Q: What does r²SCAN give for NaLiInBi (P4/nmm, tetragonal)?
A: The total magnetic moment is 0.00 μB per formula unit.